First-principles data

With DFT-LDA, we obtain for monoclinic Al2Ga2N3As (space group Cm, no. 8) a cell volume V (16 atoms) of 209.1 Å³ and a volume per atom of 13.07 Å³. Calculations on monoclinic Hg2BOF3 (space group Cm, no. 8) with r²SCAN+rVV10 yield a cell volume V (14 atoms) of 232.1 Å³. With r2SCAN meta-GGA, we obtain for rhombohedral GaAuSe2 (space group R-3m, no. 166) a cell volume V (hexagonal axes, 12 atoms) of 284.3 Å³ and a volume per atom of 23.69 Å³. With DFT (PBEsol), we obtain for rhombohedral CdZnCsBO3Cl2 (space group R3, no. 146) a cell volume V (hexagonal axes, Z = 3) of 658.2 Å³.